{"compound": "SnCd2Hg2Se5", "space_group": "I-4m2, no. 119", "method": "HSE06 hybrid DFT", "calculated Eg [eV]": 0.54}
{"compound": "Sc3ZrN4", "space_group": "Cmmm", "method": "r2SCAN meta-GGA", "root mean square displacement (RMSD) of N along the crystallographic a axis at 298 K [Å]": 0.060, "RMS atomic displacement (N, b axis, 298 K) [Å]": 0.060, "u_rms,∥c(N, 298 K) [Å]": 0.060}